Simulation summary

A N interstitial defect in 2H-WSe2 was studied in r2SCAN+rVV10 with HSE06 band edges, where its transition level above valence band (+1/0) equals 0.10 eV, its transition level below conduction band (+1/0) equals 1.40 eV, its transition level above valence band (0/-1) equals 0.65 eV and its transition level below conduction band (0/-1) equals 0.85 eV.
Within r2SCAN+rVV10 with HSE06 band edges, Li at the Zn position in ordered Mg0.5Zn0.5Se (P-4m2, tetragonal) (remark: further charges may be stable) is found to have a transition level above valence band (0/-1) of 0.53 eV and a transition level below conduction band (0/-1) of 2.41 eV.
Within HSE06, Se on the Zn site in ordered Mg0.8Zn0.2Se (R3m, rhombohedral) is found to have a transition level above valence band (+2/+1) of 0.35 eV, a transition level below conduction band (+2/+1) of 2.70 eV, a transition level above valence band (+1/0) of 0.79 eV, a transition level below conduction band (+1/0) of 2.26 eV, a transition level above valence band (0/-1) of 2.18 eV and a transition level below conduction band (0/-1) of 0.86 eV.
Al at the Sn position in SrAu2SnSe4 (I222, orthorhombic) was studied in HSE06, where its transition level above valence band (0/-1) equals 0.04 eV and its transition level below conduction band (0/-1) equals 1.27 eV.
Within PBE0, Hf on In's site next to a vacancy of Ga in InGaZnO4 (P2/m) (an ordered alloy) (remark: Hf_In–v_Ga(+3) can rearrange into a lower defect; the host may rearrange around Hf_In–v_Ga(+3); Hf_In–v_Ga(+2) can rearrange into a lower defect; the host may rearrange around Hf_In–v_Ga(+2); Hf_In–v_Ga can rearrange into a lower defect) is found to have a transition level above valence band (+3/+2) of 0.87 eV.
Within r²SCAN, W at the Hf position neighboring Y at the Zr position in ordered Hf0.5Zr0.5O2 (Pc, monoclinic) (ordered alloy phase) is found to have a transition level above valence band (+1/0) of 2.58 eV, a transition level above valence band (0/-1) of 3.02 eV, a transition level above valence band (-1/-2) of 4.24 eV and a transition level above valence band (-2/-3) of 4.15 eV.
Interstitial H in inverse spinel MgGa2O4 (Imma) was studied in DD-RSH-CAM, where its transition level above valence band (+1/-1) equals 5.42 eV and its transition level below conduction band (+1/-1) equals 0.72 eV.
Within r²SCAN, N at the O position neighboring a Cu interstitial defect in α-Al2O3 (R-3c, rhombohedral) is found to have a transition level above valence band (+3/+2) of 0.10 eV, a transition level above valence band (+2/+1) of 1.14 eV and a transition level above valence band (+1/0) of 3.14 eV.
Within HSE06, the O vacancy in TeSO4 (Ima2, orthorhombic) (Wyckoff position 8c at (0.07, 0.64, 0.5)) (remark: further charges may be stable; By its imaginary polar vibration the perfect crystal would distort at 0 K, and these numbers are for the undistorted form) is found to have a transition level above valence band (+2/+1) of 1.63 eV, a transition level below conduction band (+2/+1) of 2.73 eV, a transition level above valence band (+1/0) of 2.03 eV, a transition level below conduction band (+1/0) of 2.33 eV, a transition level above valence band (0/-2) of 2.83 eV and a transition level below conduction band (0/-2) of 1.53 eV.
Interstitial Al in Li3AlF6 (Pna21) was studied in r2SCAN with HSE06 band edges (remark: further charges may be stable), where its transition level above valence band (+3/+1) equals 7.16 eV, its transition level below conduction band (+3/+1) equals 3.53 eV, its transition level above valence band (+1/0) equals 8.39 eV and its transition level below conduction band (+1/0) equals 2.30 eV.
Within r2SCAN with HSE06 band edges, Ru on the Y site in NaYRuH6 (F-43m, cubic) (remark: further charges may be stable) is found to have a transition level above valence band (+1/0) of 1.80 eV, a transition level below conduction band (+1/0) of 2.15 eV, a transition level above valence band (0/-1) of 2.40 eV, a transition level below conduction band (0/-1) of 1.55 eV, a transition level above valence band (-1/-2) of 3.52 eV and a transition level below conduction band (-1/-2) of 0.43 eV.
Fe at the Ga position neighboring a Be interstitial defect in wurtzite GaN (P63mc, hexagonal) was studied in r²SCAN, where its transition level above valence band (+2/+1) equals 0.87 eV and its transition level above valence band (+1/0) equals 2.23 eV.
Within HSE06, Li at the Zn position in ordered ZnSe0.2S0.8 (I-4m2, tetragonal) (4e site (0, 0, 0.4)) is found to have a transition level above valence band (+1/0) of 0.04 eV, a transition level below conduction band (+1/0) of 3.01 eV, a transition level above valence band (0/-1) of 0.12 eV and a transition level below conduction band (0/-1) of 2.93 eV.
An O self-interstitial in Tm3B5O12 (Pmna, orthorhombic) was studied in HSE06 (remark: 4f levels left out), where its transition level above valence band (+2/+1) equals 0.86 eV, its transition level below conduction band (+2/+1) equals 6.31 eV, its transition level above valence band (+1/0) equals 0.92 eV, its transition level below conduction band (+1/0) equals 6.25 eV, its transition level above valence band (0/-1) equals 3.70 eV and its transition level below conduction band (0/-1) equals 3.47 eV.
Within DD-RSH-CAM, Si at the Sb position in SbO(AsO4) (P212121, orthorhombic) is found to have a transition level above valence band (+1/0) of 2.51 eV, a transition level below conduction band (+1/0) of 3.79 eV, a transition level above valence band (0/-1) of 3.20 eV and a transition level below conduction band (0/-1) of 3.11 eV.
Ca on Zr's site next to Mg on Zr's site in monoclinic ZrO2 (P21/c) was studied in PBE0 (remark: the host may rearrange around Ca_Zr–Mg_Zr(-1); the host may rearrange around Ca_Zr–Mg_Zr(-2)), where its transition level above valence band (-1/-2) equals 1.70 eV.
Within DD-RSH-CAM, the Bi vacancy in BaMg2Bi2 (P-3m1, trigonal) (remark: further charges may be stable) is found to have a transition level above valence band (+2/+1) of 0.07 eV, a transition level below conduction band (+2/+1) of 1.17 eV, a transition level above valence band (+1/0) of 1.23 eV and a transition level below conduction band (+1/0) of 0.00 eV.
Li at the Hg position in ordered Hg0.5Cd0.25Zn0.25S (I-42m, tetragonal) was studied in r2SCAN with HSE06 band edges, where its transition level above valence band (+1/-1) equals 0.23 eV and its transition level below conduction band (+1/-1) equals 1.14 eV.
Within HSE06, In at the Zn position in ZnTe (P63mc, hexagonal) (2b site (1/3, 2/3, 0.75)) is found to have a transition level above valence band (+1/-1) of 1.83 eV and a transition level below conduction band (+1/-1) of 0.50 eV.
The Zn vacancy in Y2ZnS4 (Pnma, orthorhombic) was studied in r2SCAN with HSE06 band edges, where its transition level above valence band (+4/+3) equals 0.11 eV, its transition level below conduction band (+4/+3) equals 3.27 eV, its transition level above valence band (+3/+2) equals 0.14 eV, its transition level below conduction band (+3/+2) equals 3.24 eV, its transition level above valence band (+2/-1) equals 0.75 eV and its transition level below conduction band (+2/-1) equals 2.63 eV.
Within r2SCAN with HSE06 band edges, Ho on the Li site in Li3HoSb2 (P-3m1, trigonal) (1a site at (0, 0, 0)) (remark: further charges may be stable; 4f levels left out) is found to have a transition level above valence band (+2/+1) of 0.11 eV, a transition level below conduction band (+2/+1) of 0.03 eV, a transition level above valence band (+1/0) of 0.13 eV and a transition level below conduction band (+1/0) of 0.01 eV.
Within PBE0, Hf at the Si position neighboring N at the O position in alpha-quartz SiO2 (remark: the host may rearrange around Hf_Si–N_O(+4); Hf_Si–N_O(+4) may not be converged; Hf_Si–N_O(+3) may not be converged) is found to have a transition level above valence band (+4/+3) of 0.41 eV.
Within HSE06, N vacancy in C11H16Cl3N5Pd (P-1) (site 2i at 0.1 0.8 0.45) is found to have a transition level above valence band (+1/0) of 0.78 eV, a transition level below conduction band (+1/0) of 3.09 eV, a transition level above valence band (0/-1) of 3.47 eV and a transition level below conduction band (0/-1) of 0.39 eV.
Within r2SCAN+rVV10 with HSE06 band edges, Nb at the Sn position in chalcopyrite MgSnSb2 is found to have a transition level above valence band (+1/0) of 0.18 eV, a transition level below conduction band (+1/0) of 0.85 eV, a transition level above valence band (0/-1) of 0.70 eV and a transition level below conduction band (0/-1) of 0.32 eV.